DFT (r2SCAN) run on Sr2ZnGeSi2 (P6_3/mmc, no. 194) finished: magnetic moment = 0.0 μ_B/atom
Boltzmann equation in r2SCAN+rVV10 run on AuAsTe (C2/c, no. 15), temperature: 300 finished: average lattice thermal conductivity at 300 K from the Boltzmann transport equation with r2SCAN = 3.71 W m-1 K-1, κ_lat along the lowest-conductivity axis (T = 300 K, BTE, r²SCAN) = 1.88 W m-1 K-1, ratio of largest to smallest principal lattice thermal conductivity at 300 K from the phonon Boltzmann equation at the r²SCAN level = 2.65, mean ratio of phonon line width to phonon frequency at 300 K (DFT-BTE, r2SCAN) = 0.84 %, wave-like tunneling fraction of the lattice thermal conductivity at 300 K from the Boltzmann transport equation with r2SCAN = 1.50 %
DFT (r2SCAN) run on NiCu4Zn3 (C2/m) finished: unscreened Drude plasma frequency ħω_p = 6.76 eV, lowest principal unscreened plasma frequency = 6.46 eV, lowest-energy plasmon = 11.64 eV, plasmonic quality factor −ε_1/ε_2 at 633 nm = 0.87, solar absorptance of an opaque sample = 27 %, luminous transmittance of a 10 nm thick film = 24 %
MACE-MPA-0 (machine-learned potential) run on CdGeBi2 (I-42d, no. 122) finished: E_f = 0.2 eV/atom
DFT (r2SCAN) run on Zr2Ge (I4/mcm, no. 140), spin-orbit: if heavy finished: electrical resistivity due to phonon scattering at 300 K in the direction of highest conductivity (r²SCAN plus any spin-orbit coupling correction) = 12.26 micro-ohm cm, resistivity anisotropy ρ_max/ρ_min (r2SCAN, with any spin-orbit correction) = 2.77, Ziman resistivity ρ_e-ph at T = 77 K (r²SCAN plus SOC correction, if any) = 2.89 micro-ohm cm, temperature coefficient of the phonon-limited resistivity at 300 K (r2SCAN, with any spin-orbit correction) = 0.368 % per K, electron Drude lifetime τ_D at T = 300 K from r2SCAN, with spin–orbit correction if any = 16.5 fs, r2SCAN plasma energy including any spin-orbit correction = 3.73 eV
r2SCAN+rVV10 run on Pd2PtTe6 (C2/m, no. 12) finished: volume-normalized absorption cross section of a small nanosphere in water (400–700 nm) = 17 μm²/μm³, volume-normalized absorption cross section of a small nanosphere in water (700–1350 nm) = 5.0 μm²/μm³
MACE-MPA-0+D3(BJ) (machine-learned potential) run on HfPt3S8 (P-3m1, no. 164), +3% biaxial strain in the (0001) plane finished: minimum optical phonon frequency ω_min at the Γ point (imaginary modes negative) = 18.86 cm⁻¹
rMS-RPBEl run on TiPtIn (P6_3/mmc, no. 194) finished: electronic density of states near the Fermi level (within about 0.4 eV) = 0.687 states/eV per atom
DFT (r2SCAN) run on AlVO4 (P-1) finished: volume = 9 A^3/atom
DFT (r2SCAN) run on Li5Pt2H9 (I4/mcm, no. 140) finished: formation energy relative to the convex hull = 4 meV atom⁻¹, cohesive energy per atom = 3.00 eV/atom, ρ_calc = 4.93 g/cm3, formation energy E_f calculated with spin–orbit coupling (SOC) = -0.478 eV/atom
r2SCAN+rVV10 run on Y2CuSiI2 (P3m1, no. 156) finished: E_f = -1.2 eV/atom
r2SCANh, of the electrons alone, at long wavelengths run on Au(NO2)(NO3)4 (P21/c) finished: refractive index anisotropy (Δn) = 0.139, RI = 1.630